compound, functional, result
layer of sphalerite-structure AlGaN₂ 40 micrometres thick containing 2 × 10¹⁵ dopants per cubic centimetre, VASP (mBJ), BV 10200 V; peak electric field at breakdown 3.37 MV/cm; log₁₀ tunnelling current density at breakdown -13.3 A/cm²; electric field at αn = 10⁴ cm⁻¹ 4.13 MV/cm
"1.22 µm, 1×10¹⁵ cm⁻³ doped AlGaAs₂ layer", VASP (PBE), BV 39.2 V; log₁₀ tunnelling current density at breakdown -9.48 A/cm²; electric field at αp = 10⁴ cm⁻¹ 0.347 MV/cm
"20 µm, 4×10¹⁵ cm⁻³ doped 2H-AlGaN₂ drift layer", VASP (mBJ), "BV 7990 V; peak electric field at breakdown 4.82 MV/cm; log₁₀ tunnelling current density at breakdown -8.96 A/cm²; hole-initiated impact ionisation threshold (Eth,h) 5.68 eV"
layer of sphalerite-structure Ga₃InN₄ 20 micrometres thick containing 2 × 10¹⁵ dopants per cubic centimetre, VASP (PBE), "BV 236 V; log₁₀ tunnelling current density at breakdown -9.27 A/cm²; e⁻ drift velocity at breakdown 2.22 10⁷ cm/s; hole-initiated impact ionisation threshold (Eth,h) 1.82 eV"
"20 µm, 2×10¹⁵ cm⁻³ doped 2H-BP drift layer", VASP (PBE), "BV 843 V; hole-initiated impact ionisation threshold (Eth,h) 3.14 eV"
"9 µm, 2×10¹⁵ cm⁻³ doped 2H-AlN drift layer", VASP (PBE), "BV 4320 V; log₁₀ tunnelling current density at breakdown -6.94 A/cm²; electric field at αn = 10⁴ cm⁻¹ 5.63 MV/cm; hole-initiated impact ionisation threshold (Eth,h) 5.59 eV"